| crystal | method | remark | hole barrier from the first layer into the second [eV] |
|---|---|---|---|
| β-Al0.5In0.25Ga1.25O3/β-Al1.5Ga0.5O3 on β-Al0.5Ga1.5O3(010) | a dielectric-dependent hybrid + spin-orbit coupling | this method failed a lab check: barrier for holes | 0.262 |